First-principles data

* Co6NiPd (space group Pm), Pm order with 67% unlike pairs: SevenNet-0 (machine-learned potential) bulk elastic modulus 174 GPa
* U2PtSi2 (space group C2/m): r2SCAN N(EF) 0.82 per eV per atom